Computed values

* beta-Si3N4, neutral Si vacancy defect, Si-rich regime: r²SCAN E_f (unrelaxed) 12.48 eV, change in total magnetic moment 4 μ_B
* In2AuAg in Amm2: GGA-PBEsol frequency of the lowest Γ-point optical mode (negative values denote imaginary frequencies) 46.24 cm^-1
* CrKRbO4 in P21/m: r²SCAN K quadrupolar coupling constant CQ (absolute value) 3.20 MHz, highest pure quadrupole resonance frequency of potassium 1.73 MHz, EFG Vzz (Cr) 1.40 ×10²¹ V/m², Cr-site field-gradient asymmetry parameter 0.38, Cr quadrupolar coupling constant CQ (absolute value) 5.09 MHz, highest pure quadrupole resonance frequency of chromium 2.60 MHz
* Ba4MgSi2N6 in Fddd, Si vacancy, in the growth that favours it most: r2SCAN with HSE06 band edges energy of defect formation with the Fermi level at the gap centre 3.47 eV
* Si-I, complex of the vacancy and a substitutional B atom: HSE06 total spin moment for q = +1 0 μ_B, total spin moment for q = 0 1 μ_B
* Ni2Cu2KS3 in P4mm: r²SCAN (remark: the magnetic order is undecided) maximum on-site magnetic moment 1.01 μ_B, saturation magnetic polarisation Js 0.00 T, magnitude of the spin polarization at the Fermi level 0.00 %, E(lowest non-FM order) − E(FM) -3.5 meV per magnetic atom
* monoclinic La2SiO5, As replacing Si: r2SCAN with HSE06 band edges no-phonon line energy for hole trapping by the defect in charge state -3 4.36 eV, relaxation energy for hole capture in charge state -3 0.92 eV, ⟨ħω⟩ (h⁺ capture, initial q = -3) 57 meV, Huang–Rhys factor S (lower bound, hole capture, q = -3) 16.3, classical energy barrier for hole capture by multiphonon emission at charge -3 3.21 eV, free-to-bound emission peak (radiative hole capture, initial q = -3) 3.44 eV
* HfSc3As4 in Cmmm: r²SCAN single-crystal elastic constant C44 54.5 GPa, single-crystal elastic constant C55 98.3 GPa, single-crystal elastic constant C66 54.5 GPa